DFT results

When orthorhombic BaPF (Cmcm, #63) is calculated with DFT (r2SCAN), the states at the Fermi level per eV per atom of its element (Ba 5d) is 0.11, the states at the Fermi level per eV per atom of its element (P 3p) is 0.39 and the states at the Fermi level per eV per atom of its element (F 2p) is 0.007.